Simulation summary

r2SCAN+U gives BaNiO2 in Cmcm an energy above hull of 22 meV/atom and a density of 6.03 g/cm³.

r²SCAN predicts that Zn2Ga8Al in C2/m (remark: elastically unstable) has an elastic constant (C46) of -9.9 GPa.

r²SCAN gives LaPt4Ag in F-43m an energy of formation of -0.79 eV per atom.

r2SCAN+U+rVV10 gives CdMnCl6 in R-3m a mean Bader basin volume (Cd) of 16.8 Å³, a mean Bader basin volume (Mn) of 8.4 Å³ and a mean Bader basin volume (Cl) of 30.2 Å³.

r2SCAN+rVV10 predicts that C8H20Cu4N2O18P4 in P-1 has a hole mass (at 11° from [011]) of 30 m_e and a hole mass (at 6° from the normal to the bc plane) of 49 m_e.

r²SCAN predicts that cupric oxide in I4/m (600 K) has a median speed (heat carriers along the best direction) of 2.7 km/s and a median lifetime (heat carriers along the best direction) of 8.5 ps.

r²SCAN predicts that TaVWRe in F-43m has an energy of formation of -0.25 eV per atom.

r2SCAN+rVV10 predicts that Cs3Ru2Cl9 in P63/mmc has a distance to the next valence band of 0.00 eV.